PBEsol gives BeHgS2 in Cm (-0.75% biaxial strain in the (001) plane) an E_strain of 0.712 meV per atom and an average of the two in-plane principal stresses (tension taken as positive) of -0.812 GPa.

r²SCAN gives tetragonal Rb2Na2SeTe in P4mm a lowest q = 0 optical phonon frequency ν_opt (minus sign if imaginary) of 53.50 cm^-1, an orientationally averaged electronic relative permittivity εr,∞ of 3.710, a long-wavelength index of refraction (isotropic average) of 1.926 and an extraordinary minus ordinary refractive index of -0.012.

r²SCAN predicts that trigonal LaYPd2Ga2 in P-3m1 has a main component Vzz of the EFG tensor at Pd of 13.8 ×10²¹ V/m², a Pd quadrupolar asymmetry parameter ηQ of 0.00, a Pd NQCC (absolute value) of 220 MHz, a highest Pd NQR frequency of 66.0 MHz, a main component Vzz of the EFG tensor at Ga of 14.1 ×10²¹ V/m² and a Ga quadrupolar asymmetry parameter ηQ of 0.00.

r²SCAN+rVV10 predicts that orthorhombic Ba2MgSb2 in Ibam (at 600 K) has a median mean free path of heat-carrying phonons of 8.9 nm, a median group velocity of heat-carrying phonons of 1.6 km s⁻¹ and a median lifetime of heat-carrying phonons of 4.8 ps.

HSE06 gives C_O in rhombohedral Sc6TeO12 in R-3 (site 18f at 0.03 0.19 0.88) a (-/2-) level relative to the valence band maximum of 3.62 eV and a (-/2-) level's depth below the conduction band minimum of 1.78 eV.

r²SCAN gives huntite-type neodymium gallium borate (at 300 K) a frequency at 50% cumulative lattice thermal conductivity of 88 cm^-1 and a frequency at 90% cumulative lattice thermal conductivity of 220 cm^-1.

r²SCAN gives orthorhombic CaY2Zn2 in Cmcm a modulus of rigidity (G) of 31.0 GPa, a Young's modulus E of 76.1 GPa, a Poisson ratio (ν) of 0.23, a density of 4.56 g/cm3, a B of 46.4 GPa and an AU of 0.29.

r²SCAN predicts that rhombohedral Sc2RuGa3 in R-3m (remark: metallic, and in good metals electrons carry most of the heat) has a ratio of bulk to shear moduli (K/G) of 1.75, a longitudinal speed of sound of 5.77 km s⁻¹, a transverse speed of sound of 3.29 km s⁻¹, a mean sound velocity vm of 3.65 km s⁻¹, a Debye temperature TD of 426 K and a κL,min of 1.1 W m-1 K-1.

HSE06 + SOC gives valence-band holes in rhombohedral Sb2Te2S in R-3m a thermoelectric power at 900 K and a carrier density of 1e+18 cm⁻³ of 32 μV K⁻¹, a thermoelectric power at 900 K and a carrier density of 1e+19 cm⁻³ of 267 μV K⁻¹, a thermoelectric power at 900 K and a carrier density of 1e+20 cm⁻³ of 226 μV K⁻¹ and a thermoelectric power at 900 K and a carrier density of 1e+21 cm⁻³ of 111 μV K⁻¹.

r²SCAN predicts that ZnGaON in Pmc21 has a conduction-band effective mass of 0.18 m_0.

r²SCAN+U predicts that trigonal Rb2U(PO4)2 in P-3 has a U-site μ_spin magnitude (incl. SOC) of 1.60 Bohr magnetons and a total spin magnetic moment with spin-orbit coupling of 1.89 μB per formula unit.

HSE06 gives orthorhombic Ba2Cu2CoAmO7 in Pmmm a computed Eg of 0.00 eV.